Simulation summary

CoSi2 on Si, type B, 1/3 Al in plane 2, doped to 3 × 10²⁰ cm⁻³ by LDA → separation work 3.21 J m⁻², energy depth of EF within the slab's own electronic bands 0.021 eV, common logarithm of the n-contact specific contact resistance -8.84 Ω cm², log10 of ρc for the p-type contact -9.18 Ω cm²